First-principles data

Formula & Space group & Theory & Mean imaginary part of the interband dielectric function from 800 to 2500 nm \\
\hline
ScIrSi₂ & Pnma, orthorhombic & DFT (r2SCAN) & 16 \\
MoNi & Cmcm, orthorhombic & DFT (r2SCAN) & 52 \\
Ni₃PdGe₄ & Pm, monoclinic & DFT (r2SCAN) & 26 \\
Hf₄C₂AsTe & P6̄m2, hexagonal & DFT (r2SCAN) & 24 \\
ordered ScIn₀.₅Al₀.₅ & P4/mmm, tetragonal & DFT (r2SCAN) & 28 \\
Fe₃Rh₄Ge & P4/mmm, tetragonal & DFT (r2SCAN) & 38 \\
La₂Ir₃Ge & R3̄m, rhombohedral & DFT (r2SCAN) & 43 \\
Hf₃Po₂ & I4/mmm, tetragonal & r2SCAN+rVV10 & 8.6 \\
Ca₃ZnGa₂ & P4/mmm, tetragonal & DFT (r2SCAN) & 22 \\
Ti₄MnRu₃ & P4/mmm, tetragonal & DFT (r2SCAN) & 32 \\
Ru₂ZnAl₃ & P4/mmm, tetragonal & DFT (r2SCAN) & 18 \\
Sr2Ag3Al5 & Ibam & DFT (r2SCAN) & 34 \\
Ta₄NiIr & I422, tetragonal & DFT (r2SCAN) & 48 \\
Ti₂AlB₂ & Cmmm, orthorhombic & DFT (r2SCAN) & 28 \\
NbGaGe & Cmcm & DFT (r2SCAN) & 19 \\
Sr3Al2Ge2 & C2/m & DFT (r2SCAN) & 12 \\